Calculated properties

tetragonal AgPdZr4 (P4/mmm) / r²SCAN / colour CIELAB (L*) 82 / colour CIELAB (a*) 3 / colour CIELAB (b*) -1 / colour CIELAB (C*) 3
AgAlSe2 (P-4m2) / r²SCAN + spin-orbit coupling / undoped conductivity over relaxation time (a, 900 K) 0.0029 ×10¹⁸ per Ω m s / undoped conductivity over relaxation time (c, 900 K) 0.0021 ×10¹⁸ per Ω m s
triclinic ordered ZnS0.25Te0.75 (P1), neutral vacant tellurium site (site 1 of 3), 32-atom supercell, elemental reference states / PBEsol+D3(BJ) (remark: doubtful: it includes the strain energy of another functional's geometry) / defect formation energy 3.25 eV
triclinic Cu5O12P2 (P-1), (120) slab, outermost layer half a layer of O, subsurface O, half a layer of O and CuO2P / r²SCAN / outer atoms move out from slab middle (O) 0.15 Å
Na3AuSe2 (R-3c), on the lattice of Na3AuS2 / PBEsol / calculated band gap 2.13 eV
orthorhombic Fe5GaNiRh3 (Amm2), double counting: fixed, bands: pbesol, kelvin: 600 / PBEsol+DMFT at 600 K with a fixed double counting, paramagnetic / paramagnet's gap by DMFT 0.0 eV / paramagnet's largest lasting local moment along one axis by DMFT 2.72 μB / largest instantaneous local moment along one axis by DMFT 2.89 μB
monoclinic O14Sr3Te4U (C2/c) / r²SCAN shifted to the HSE06 gap / refractive index at long wavelengths 1.85 / electronic permittivity 3.44 / refractive index at 589 nm 1.89 / birefringence at long wavelengths 0.062 / birefringence at 589 nm 0.075 / Abbe number 32
SnS2 (R-3m), -1.6% biaxial strain in the (0001) plane / rev-vdW-DF2 / volume 22.9 Å³/atom
B8 baria / HSE06 / calculated band gap 3.65 eV; vs experiment: BaO (Fm-3m): band gap = 4.2 eV (single crystal)
trigonal Br3Cs2Rb (P-3m1) / r²SCAN+rVV10 / mean Bader basin volume (Cs) 40.8 Å³ / mean Bader basin volume (Rb) 30.2 Å³ / mean Bader basin volume (Br) 48.7 Å³
hexagonal Ge2In3PtY3 (P-62m) / r²SCAN / reflectance (450 nm) 55 % / reflectance (550 nm) 52 % / reflectance (633 nm) 50 % / reflectance (650 nm) 50 %
triclinic C24H24N2O2 (P-1) / r²SCAN+rVV10 / distance to the next valence band 0.04 eV